{"formula": "Ni3Ti2Si", "sg": "P63/mmc", "xc": "r2SCAN meta-GGA", "net spin moment [μ_B/atom]": 0.3}